Computed values

LaPdIn2 [Cmcm] | SOGGA | density of electronic states g(E) within roughly 0.4 eV on either side of the Fermi level 0.565 states/eV per atom
MgS2O7 [P-1, No. 2], vacant oxygen site, 2i, frac. coords. 0.22 0.52 0.86, growth conditions minimizing the defect's E_form | r2SCAN with HSE06 band edges (remark: From another starting structure this defect rearranged the whole cell, so a lower form exists, its energies are upper limits, and its levels may be wrong) | energy of defect formation with the Fermi level at the gap centre 1.03 eV
Ca3Ga2Ge2SiO12(1 0 1) slab [I41/acd, No. 142] | DFT-r2SCAN | γ_surf 1.57 J m⁻²
IrSnTe4 [C2/m] | DFT-r2SCAN | min. optical phonon freq. at Γ (imag. as negative) 59.74 cm-1
Sr2IrIn2 [C2/m, No. 12] | DFT-r2SCAN | average Bader charge of Sr 1.32 e | average Bader charge of Ir -1.67 e | average Bader charge of In -0.49 e
YPd2Ga3 [P6/mmm, No. 191] | DFT-r2SCAN (remark: metallic, and in good metals electrons carry most of the heat) | B/G ratio 2.02 | longitudinal sound velocity vL 5.01 km s⁻¹ | vt 2.74 km s⁻¹ | average speed of sound 3.05 km s⁻¹ | θ_Debye 352 K | minimum lattice thermal conductivity 0.87 W/mK
La2Zn2AsP [C2/m, No. 12] | DFT-PBEsol | polycrystalline longitudinal elastic wave velocity vl 4.783 km s⁻¹ | polycrystalline transverse sound velocity 2.788 km s⁻¹ | Debye temperature (elastic) 334.1 K
CaCoB14 [Imma, No. 74] | DFT-HSE06 | theoretical band-gap energy 1.53 eV
CdCoPu2O8 [Cmmm, No. 65] | r2SCAN+U | V/N 13.0 Å3/atom
Ca4TiN4 [P-1, No. 2], lithium-for-calcium substitution, lattice site 2i, frac. coords [0.26, 0.77, 0.52] | DFT-HSE06 (remark: further charges may be stable) | (+/-) charge transition level above the VBM 0.43 eV | (+/-) charge transition level below the CBM 2.05 eV
La4GeS3 [I4/mmm, No. 139] | DFT-r2SCAN | G 44 GPa | elastic modulus 110 GPa
Pt2Ge3 (100) (Pnma)/HfO2 (101) (P42/nmc) junction | r2SCAN+rVV10 | shortest interatomic distance across the interface 2.20 Å | potential step due to the interface dipole -0.06 eV
RbCu3O2 [P-3m1, No. 164] | DFT-r2SCAN | magnitude of the Cu quadrupole coupling constant 37.9 MHz | position of the highest-frequency peak in the copper NQR spectrum 19.0 MHz | EFG tensor eigenvalue Vzz for O 0.98 ×10²¹ V/m² | EFG asymmetry parameter η at the O site 0.00 | magnitude of the O quadrupole coupling constant 0.610 MHz | position of the highest-frequency peak in the oxygen NQR spectrum 0.183 MHz
V4MnNiIrSn [P-3m1, No. 164] | DFT-r2SCAN (remark: the magnetic order is undecided) | largest local moment 3.90 μB | volume magnetization μ0M 0.00 T | magnitude of the spin polarisation P at the Fermi energy 0.00 % | energy of the lowest non-ferromagnetic order relative to the ferromagnetic state -11 meV per magnetic atom
IrO3 [R-3c, No. 167] | DFT-r2SCAN | EFG tensor eigenvalue Vzz for O -7.83 ×10²¹ V/m² | EFG asymmetry parameter η at the O site 0.91 | magnitude of the O quadrupole coupling constant 4.84 MHz | position of the highest-frequency peak in the oxygen NQR spectrum 1.30 MHz
Y3ScP4 [Pm-3m, No. 221] | DFT-PBEsol | V/N 21.1 Å3/atom
NaAgThBr6 [P42nm, No. 102] | r2SCAN+rVV10 | Bader volume averaged over Na sites 9.4 Å3 | Bader volume averaged over Ag sites 20.1 Å3 | Bader volume averaged over Th sites 21.3 Å3 | Bader volume averaged over Br sites 40.2 Å3
Ca2PtIn [Amm2, No. 38] | DFT-r2SCAN | ħω_p (intraband, unscreened) 4.23 eV | minimum Drude plasma frequency over polarization directions 3.01 eV | first (lowest) plasmon energy 10.25 eV | Q_LSP (−ε′/ε″) at 633 nm 0.53 | αs (opaque sample) 39 % | visible transmittance T_vis at a film thickness of 10 nm 42 %
CoCl2·6H2O [C2/m] | r2SCAN+U+rVV10 shifted to the HSE06 gap | refractive index n (λ → ∞) 1.58 | electronic contribution to the dielectric constant 2.50 | refractive index at 589 nm 1.60 | Δn(λ → ∞) 0.064 | optical birefringence at 589 nm 0.067 | constringence 58 [measured: refractive index = 1.576 (albrittonite, at 589 nm, greatest principal value)]
MoSi2-type Ti2Pd [I4/mmm, No. 139], rhodium-for-titanium substitution, substituted fraction x = 1/18 | MS-PBEl (remark: doubtful: it includes the strain energy of another functional's geometry) | substitution energy E_sub 0.04 eV
MgAsP [Pna21, No. 33] | DFT-r2SCAN | heat of formation -0.42 eV per atom
PdCuZn2 [Pmmn, No. 59] | DFT-r2SCAN | spectral extent of optical hyperbolicity 0.00 eV | average interband ε₂ between 800 and 2500 nm 17
Y2ZrS5 [Pmc21, No. 26], nonmagnetic calculation | r2SCAN+rVV10 | theoretical band-gap energy 0.89 eV
Co2NiB [C2, No. 5], iron-for-nickel substitution, substituted fraction x = 1/8 | DFT-PBEsol | cell length a 11.81 Å | lattice parameter b 4.107 Å | lattice constant c 8.379 Å | average distance from the impurity site to the 13 nearest atoms 2.395 Å | volumetric strain based on volume per atom 0.223 %